Computed values

compound  symmetry  theory  harmonic heat capacity at 298 K by a learned potential [J/(mol K)]
cubic scandium pyrogermanate (Sc2Ge2O7)  Fd-3m, #227  a learned potential, harmonic, at constant volume, without any electrons' part, on a structure that the potential relaxed and DFT didn't  194